Computed values

According to PBEsol+DMFT, SnMoSe4 (space group No. 109) has an electronic specific-heat coefficient γ of 19.110 mJ/(mol K²).